## orthorhombic intermetallic Rh₅Cu₂ (Immm, #71), uniaxial [001] strain of -2.4%
r²SCAN results
longest Rh–X distance (X = first-shell neighbor): 2.689 angstrom
⟨ε_⊥⟩: 0.784 %